First-principles data

Calculations on cubic Na$_{3}$CoH$_{6}$ [Fm$\bar{3}$m, No. 225] (start: HSE06) with derived from G0W0@HSE06 yield a G0W0 band-gap narrowing relative to HSE06 of -0.30 eV.